r²SCAN+rVV10 predicts that CrCl2F (Immm) has a unit cell volume (Z = 2) of 149.6 Å³.
GGA-PBEsol gives the lutetium gallium oxide Lu3GaO (Pm-3m) a unit cell volume (Z = 1) of 92.39 Å³.
SevenNet-0 (machine-learned potential) predicts that RuIrNi4Al2C (P4/mmm) has a volume of the conventional unit cell of 212.0 Å³, a number of formula units Z of 2 and a volume per atom of 11.78 Å³.
r²SCAN gives intermetallic Zr5Pb3Sn (P63/mcm) a unit-cell volume of 415.1 Å³ and a number of atoms in the cell of 18.
r²SCAN+rVV10 gives the copper magnesium indium telluride CuMgInTe3 (I-42d) a volume of the unit cell (48 atoms) of 1489 Å³ and a volume per atom of 31.03 Å³.
GGA-PBEsol gives intermetallic MnFe2CoNi12 (R-3m) a volume of the conventional unit cell (hexagonal axes) of 509.9 Å³ and a number of atoms in the cell of 48.
r²SCAN+U gives Mn6O7F5 (Amm2) a unit-cell volume of 380.9 Å³ and a number of formula units Z of 2.
LDA gives the titanium iron oxide TiFe3O6 (R3) a conventional cell volume (hexagonal axes, 30 atoms) of 283.7 Å³ and a volume per atom of 9.458 Å³.
GGA-PBEsol gives the scandium indium gallium oxide Sc2InGaO6 (Cm) a unit cell volume of 236.4 Å³ and a number of atoms in the cell of 20.
vdW-DF-cx gives D88 Zr5Si3 a cell volume of 302.6 Å³ and a number of formula units Z of 2.
r²SCAN+SOC predicts that intermetallic Zr3In2Al (P4/mmm) has a unit cell volume of 126.2 Å³ and a number of atoms in the cell of 6.
GGA-PBEsol gives CoNiGe4 (R-3m) a volume of the unit cell (hexagonal axes, 18 atoms) of 266.3 Å³.
GGA-PBEsol gives intermetallic Au3InSnBi (R3) a volume of the unit cell (hexagonal axes) of 408.9 Å³, a number of formula units Z of 3 and a volume per atom of 22.72 Å³.
r²SCAN gives intermetallic Pd3Au3Ga2 (P-62m) a volume of the unit cell (Z = 1) of 126.5 Å³.
PBE+D3 gives YbB6 (ytterbium hexaboride) (Pm-3m) a volume of the conventional unit cell of 68.46 Å³ and a number of formula units Z of 1.
r²SCAN gives intermetallic InPd (Pm-3m) a unit-cell volume (Z = 1) of 35.04 Å³.